Computed values

Cu5 Sb2 (Ibam, orthorhombic) by r2SCAN → distance to the convex hull 94 meV atom⁻¹, E_coh 3.41 eV atom⁻¹, density of states at the Fermi level 0.30 per eV per atom, unrenormalised electronic heat capacity coefficient 4.90 mJ/(mol K²), crystal density 8.73 g/cm3, spin-orbit-corrected formation energy per atom 0.097 eV atom⁻¹